First-principles data

## orthorhombic MoGe₂
RPBE results
volume of the unit cell: 195.2 Å³
number of atoms in the cell: 12
volume per atom: 16.26 Å³

## OsCaSrH₆ [No. 216]
DFT-PBEsol results
volume of the unit cell: 398.9 Å³
number of atoms in the cell: 36

## InCuNi₂ [No. 225]
DFT (r2SCAN) results
volume of the unit cell: 206.7 Å³
number of atoms in the cell: 16

## Hf₃AlN₂ [No. 194]
DFT (r2SCAN) results
volume of the unit cell (12 atoms): 170.9 Å³

## Fe₅Ge [No. 65]
DFT-PBEsol results
remark: doubtful: it relaxed to a cell whose proportions differ from the given one's by over 8%
volume of the unit cell: 132.5 Å³
number of atoms in the cell: 12
volume per atom: 11.04 Å³

## Nb11Ta [Cmmm]
DFT-PBEsol results
volume of the unit cell: 420.6 Å³
number of formula units Z: 2

## ordered Hg₀.₅Zn₀.₅S [No. 156]
DFT-PBEsol results
volume of the unit cell (4 atoms): 88.80 Å³

## Ca12AgV7O32 [P1]
DFT (r2SCAN) results
volume of the unit cell (52 atoms): 679.6 Å³